r2SCAN with HSE06 band edges run on monoclinic bismuth selenite [P21/c, No. 14], interstitial O, at the defect's most favorable μ limit (remark: further charges may be stable) finished: formation energy at the VBM for charge state 0 = 1.28 eV, formation energy at the VBM for charge state -1 = 4.70 eV, formation energy at the VBM for charge state -2 = 6.65 eV
r2SCAN with HSE06 band edges run on wurtzite-stannite Cu2HgSiSe4, antisite Si on the Cu sublattice, at the defect's most favorable μ limit (remark: further charges may be stable) finished: formation energy at the VBM for charge state +3 = 0.72 eV, formation energy at the VBM for charge state +2 = 1.35 eV, formation energy at the VBM for charge state +1 = 1.26 eV
r2SCAN with HSE06 band edges run on hexagonal gallium(III) sulfide [P61, No. 169], antisite Ga on the S sublattice, Wyckoff 6a (0.0, 0.35, 0.87), at the chemical potential limit that most favors the defect (remark: further charges may be stable) finished: formation energy at the VBM for charge state +3 = -0.90 eV, formation energy at the VBM for charge state +2 = 0.03 eV, formation energy at the VBM for charge state +1 = 1.12 eV, formation energy at the VBM for charge state 0 = 2.76 eV, formation energy at the VBM for charge state -1 = 4.06 eV, formation energy at the VBM for charge state -2 = 7.04 eV
r2SCAN+rVV10 with HSE06 band edges run on tetragonal calcium selenogallate [I422, No. 97], antisite Ga on the Se sublattice, at the defect's most favorable μ limit (remark: further charges may be stable) finished: formation energy at the VBM for charge state +3 = 0.23 eV, formation energy at the VBM for charge state +2 = 0.89 eV, formation energy at the VBM for charge state +1 = 1.62 eV, formation energy at the VBM for charge state 0 = 3.19 eV, formation energy at the VBM for charge state -1 = 4.94 eV, formation energy at the VBM for charge state -2 = 7.59 eV
r2SCAN with HSE06 band edges run on triclinic Bi4Ta2O11 [P-1, No. 2], interstitial O, at the defect's most favorable μ limit (remark: further charges may be stable) finished: formation energy at the VBM for charge state +2 = 0.70 eV, formation energy at the VBM for charge state 0 = 2.77 eV, formation energy at the VBM for charge state -1 = 3.49 eV, formation energy at the VBM for charge state -2 = 4.58 eV
r2SCAN with HSE06 band edges run on cubic Bi12GeO20 [I23, No. 197], N dopant on an O site, 8c position, (x, y, z) = (0.3, 0.3, 0.3), growth chemical potentials minimizing the defect's E_form (remark: further charges may be stable) finished: formation energy at the VBM for charge state +3 = -0.43 eV, formation energy at the VBM for charge state +2 = 0.83 eV, formation energy at the VBM for charge state +1 = 2.67 eV, formation energy at the VBM for charge state 0 = 3.51 eV, formation energy at the VBM for charge state -1 = 4.57 eV
r2SCAN with HSE06 band edges run on orthorhombic arsenic(V) oxide, interstitial O, in equilibrium with the competing phases the host would decompose into (remark: further charges may be stable) finished: formation energy at the VBM for charge state 0 = 3.30 eV, formation energy at the VBM for charge state -1 = 6.30 eV, formation energy at the VBM for charge state -2 = 10.22 eV
r2SCAN with HSE06 band edges run on monoclinic RhSbP [P21/c, No. 14], N dopant on a P site, at the defect's most favorable μ limit finished: formation energy at the VBM for charge state 0 = 3.24 eV